WTi [#129] / r²SCAN / d ln μ/d ln V of the magnetic moment μ 0.51
RhCoMg2Sb2 [#72] / r²SCAN / d ln μ/d ln V of the magnetic moment μ 1.28 / bulk modulus 83.7 GPa
Fe2MnCr [#216] / r²SCAN / d ln μ/d ln V of the magnetic moment μ 1.02 / bulk modulus 118 GPa
VTi2SbN [#63] / r²SCAN / d ln μ/d ln V of the magnetic moment μ 2.42 / bulk modulus 141 GPa
NiCo3Sc4 [#123] / r²SCAN / d ln μ/d ln V of the magnetic moment μ 1.92 / bulk modulus 102 GPa
Al5ZrY4 [#123] / r²SCAN / d ln μ/d ln V of the magnetic moment μ 0.73 / bulk modulus 70.5 GPa
Rh3MnTi2 [#123] / r²SCAN / d ln μ/d ln V of the magnetic moment μ 0.26 / bulk modulus 189 GPa
Cu3La2 [#63] / r²SCAN / d ln μ/d ln V of the magnetic moment μ 1.10 / bulk modulus 55.1 GPa